At the DFT (r2SCAN) level, RuZn13 (C2/m) shows a ħω_p (intraband, unscreened) of 4.83 eV, a lowest principal unscreened plasma frequency of 4.51 eV, an energy of the lowest plasmon mode of 13.67 eV, a solar absorptance of an opaque sample of 36 %, a T_vis of a 10 nm film of 13 % and a hyperbolic bandwidth of 0.00 eV.
According to r²SCAN+rVV10 with HSE06 band edges, Y₂GeO₅(201̄) contacted by ScGe(111) (remark: this method failed a lab check: a barrier's change between two metals on one substrate) has a barrier height Φ_Bn of 1.27 eV and a barrier height Φ_Bp of 4.60 eV.
According to HSE06+SOC, conduction-band electrons in ordered CaHf₀.₅Ti₀.₅O₃ (P2₁/c, monoclinic) has a S at carrier concentration 1e+18 cm⁻³ and T = 300 K of -549 μV K⁻¹, a S at carrier concentration 1e+19 cm⁻³ and T = 300 K of -357 μV K⁻¹, a S at carrier concentration 1e+20 cm⁻³ and T = 300 K of -204 μV K⁻¹ and a S at carrier concentration 1e+21 cm⁻³ and T = 300 K of -108 μV K⁻¹.
According to DFT (r2SCAN), LiSr₂C₃H (P4/mbm, tetragonal) has an energy separation between the two highest valence bands of 1.17 eV.
According to r²SCAN+rVV10 with HSE06 band edges, an I vacancy in vacancy-ordered double perovskite Cs₂TeI₆ has a (+/0) level relative to the valence band maximum of 0.86 eV, a (+/0) level's depth below the conduction band minimum of 0.92 eV, a (0/−) level relative to the valence band maximum of 1.54 eV and a (0/−) level's depth below the conduction band minimum of 0.23 eV.
At the DFT (r2SCAN) level, melt-quenched amorphous Si₃₆.₃₆N₁₈.₁₈O₄₅.₄₅ (at.%) (remark: a learned potential made the glass) shows a static relative permittivity of 4.69 and an optical dielectric constant of 2.55.
At the r²SCAN+rVV10 level, β-K2SO4-type ZnCs₂Cl₄ shows a vibrational free energy at 50 K of 20 meV atom⁻¹, a vibrational free energy at 100 K of 12 meV atom⁻¹, a vibrational free energy at 200 K of -19 meV atom⁻¹, a vibrational free energy at 298 K of -61 meV atom⁻¹, a vibrational free energy at 600 K of -234 meV atom⁻¹ and a vibrational free energy at 1000 K of -523 meV atom⁻¹.
According to r²SCAN+rVV10, monolayer PdSe2 on RuO2(110) has an unrelaxed separation energy per unit area of 0.637 J m⁻², an interfacial spacing of 1.919 angstrom, a contact work function of 5.521 eV and a vacuum level with the sheet relative to that without it of -0.428 eV.
According to DFT (r2SCAN), the (11-1) surface of VO (R-3m) has a surface ionisation energy of 3.31 eV.
According to r²SCAN+rVV10 shifted to the HSE06 gap, C9H11NO4S (P21) has a long-wavelength refractive index of 1.70, an ion-clamped dielectric constant of 2.87, a refractive index at a wavelength of 589 nm of 1.73, a long-wavelength refractive-index anisotropy of 0.105, a double refraction for 589 nm light of 0.114 and an Abbe's number of 31.
At the vdW-DF3-opt1 level, Be₂C₃ (Pnnm, orthorhombic) shows a formation energy of 0.27 eV per atom.
At the r²SCAN+U level, ZnCuBa₂O₄ (P4/mmm, tetragonal) shows a formation energy of -2.05 eV per atom.
At the r²SCAN+rVV10 level, C₁₄H₁₄B₂N₂NiO₈S₄ (P1̄, triclinic) shows a mean Bader basin volume V_Bader of S of 23.9 Å^3.
At the r²SCAN+rVV10 level, the YTaO₄(010)/TiAl(101) interface shows an interfacial separation of 1.49 angstrom.
At the GLLB-SC level, ordered Mg₀.₅Cd₀.₅S₀.₈₇₅Se₀.₁₂₅ (P3m1, trigonal) shows a computed band-gap energy of 3.34 eV.
According to DFT (r2SCAN), SrRb₂As₂O₆ (C2/m, monoclinic) has an energy separation between the two highest valence bands of 0.68 eV.
According to r²SCAN+U, Ac2NiO4 (I4/mmm) (at 300 K) has an a-axis lattice thermal conductivity of a single 100 nm grain of 2.3 W m⁻¹ K⁻¹, a b-axis lattice thermal conductivity of a single 100 nm grain of 2.3 W m⁻¹ K⁻¹ and an intragrain lattice thermal conductivity along c for a grain size of 100 nm of 2.2 W m⁻¹ K⁻¹.
At the DFT (r2SCAN) level, SnCrAgSe₄ (Imma, orthorhombic) shows a root-mean-square displacement of Ag along one axis at 0 K of 0.047 angstrom, a root-mean-square displacement of Cr along one axis at 0 K of 0.043 angstrom, a root-mean-square displacement of Sn along one axis at 0 K of 0.039 angstrom and a root-mean-square displacement of Se along one axis at 0 K of 0.042 angstrom.
At the hybrid DFT (HSE06) level, Cs2PtTe2 (Immm) shows a computed band-gap energy of 1.77 eV.
At the DFT (r2SCAN) level, CuPt₂Hf (Pmmn, orthorhombic) shows an interband ε_2 at 0.5 eV of 21, an interband ε_2 at 0.75 eV of 25, an interband ε_2 at 1 eV of 23, an interband ε_2 at 1.25 eV of 19, an interband ε_2 at 1.5 eV of 24 and an interband ε_2 at 2 eV of 20.
According to DFT (r2SCAN), NaGe₂N₃ (Cmc2₁, orthorhombic) has a ratio of bulk modulus to shear modulus of 1.78, a longitudinal acoustic velocity of 7.47 km s⁻¹, a shear wave velocity of 4.23 km s⁻¹, an average sound velocity of 4.71 km s⁻¹, a θ_Debye of 609 K and a lower limit of lattice thermal conductivity of 1.7 W m⁻¹ K⁻¹.
According to DFT (r2SCAN), K3Ti(O2)2F3 (Cmcm) has an elastic stiffness constant C44 of 13.0 GPa, an elastic stiffness constant C55 of 19.6 GPa and an elastic stiffness constant C66 of 15.7 GPa.
According to r²SCAN+U, V₂MgO₄ (Cm, monoclinic) has an elastic stiffness constant C46 of 22.5 GPa.
According to DFT (r2SCAN), the (100) GaNi₂Lu₆ surface (Immm, orthorhombic) (spin-unpolarized) has a work function φ of 2.96 eV.